{"compound": "BaSr2Pb2Nb4O15", "space_group": "P3m1", "method": "HSE06", "remark": "doubtful: the cell and its end members may not have kept one structure", "Ba3Pb2Nb4O15–Sr3Pb2Nb4O15 mixing energy (P3m1 endmembers as reference) [meV per atom]": -4.350}